First-principles data

According to r2SCAN meta-GGA, In2Si2O7 (C2/m) has a work of adhesion Wad on Ag(111) (r2SCAN) of 0.65 J/m², a r²SCAN-calculated excess energy per unit area of the interface with Ag(111) of 1.26 J/m² and a ratio of work of adhesion to work of cohesion for the interface with Ag(111) (DFT-r2SCAN) of 0.36.